Calculated properties

formula & symmetry & case & theory & result \\
\hline
Ca2MnGe2 & C2/m, #12 & - & r2SCAN & zz component of the Mn electric-field-gradient tensor in its principal axis system -1.25 ×10²¹ V/m²; asymmetry parameter η of the Mn EFG tensor 0.59; absolute value of the nuclear quadrupole coupling constant of manganese 9.96 MHz; highest-frequency Mn NQR line 2.82 MHz \\
Pt2HfIn & P63/mmc, #194 & - & r2SCAN & unscreened free-electron (Drude) plasma energy 4.53 eV; smallest eigenvalue of the unscreened plasma frequency tensor 3.44 eV; lowest plasmon energy ħω_pl 13.16 eV; αs (opaque sample) 51 %; luminous transmittance T_lum for a 10 nm thin film 41 %; width of the hyperbolic frequency range 0.00 eV \\
C3H5NO2SZn & P212121 & - & r2SCAN+rVV10 and r2SCAN & stiffness coefficient c11 35.3 GPa; stiffness coefficient c12 11.8 GPa; stiffness coefficient c13 14.9 GPa; stiffness coefficient c22 51.1 GPa; stiffness coefficient c23 15.4 GPa; stiffness coefficient c33 51.5 GPa \\
Mg3HfTi2Ag6 & Cmmm, #65 & +2% uniaxial strain along [100], other dimensions held & PBEsol+DMFT & largest long-lived d-shell local moment in the paramagnetic state 0.818 Bohr magnetons; largest instantaneous d-electron local moment 1.827 Bohr magnetons; quasiparticle mass enhancement 1.577 \\
Hf2ZrAg & P4/mmm, #123 & - & PET-MAD-S 1.6 (machine-learned potential) & ΔEf -0.01 eV atom⁻¹ \\
K3NpPu3S8 & R-3m & - & r2SCAN+rVV10 & cell volume per atom 28.3 Å3/atom \\
LaAgTiO4 & P4/nmm & - & HSE06 & calculated bandgap energy 3.00 eV \\
SrCuAsF7 & Pc, #7 & - & r2SCAN+rVV10 & mass density 4.46 g/cm³; E_compound − E_competing phases 18 meV per atom; crystal binding energy relative to isolated atoms 4.29 eV atom⁻¹ \\
CuZnP2O7 & P-1, #2 & - & r2SCAN+U & zz component of the Cu electric-field-gradient tensor in its principal axis system -17.7 ×10²¹ V/m²; asymmetry parameter η of the Cu EFG tensor 0.12; absolute value of the nuclear quadrupole coupling constant of copper 94.2 MHz; highest-frequency Cu NQR line 47.2 MHz; zz component of the Zn electric-field-gradient tensor in its principal axis system 5.87 ×10²¹ V/m²; asymmetry parameter η of the Zn EFG tensor 0.45 \\
BaSr2GaO4F & I4/mcm, #140 & gallium vacancy & r2SCAN with HSE06 band edges & transition level ε(0/−) measured from the VBM 1.84 eV; transition level ε(0/−) measured down from the CBM 3.89 eV; transition level ε(2−/3−) measured from the VBM 2.67 eV; transition level ε(2−/3−) measured down from the CBM 3.07 eV \\
ZrNbC2 & R-3m & (10-11) surface, ending in half a plane of Zr over C & r2SCAN & perpendicular relaxation of the outermost zirconium atoms away from the slab's central plane -0.10 Å \\
V2CoNiIr2Al2 & P-4m2, #115 & - & r2SCAN & unscreened free-electron (Drude) plasma energy 2.85 eV; smallest eigenvalue of the unscreened plasma frequency tensor 2.57 eV; lowest plasmon energy ħω_pl 20.02 eV; αs (opaque sample) 49 %; luminous transmittance T_lum for a 10 nm thin film 22 %; width of the hyperbolic frequency range 0.00 eV \\